Calculated properties

| compound | symmetry | theory | remark | formation energy referenced to the C2 phases of YSc4GaN6 and YAl4GaN6 [meV per atom] |
|---|---|---|---|---|
| GaAl2Sc2YN6 | C2, #5 | LDA | doubtful: it includes the strain energy of another functional's geometry | 58.04 |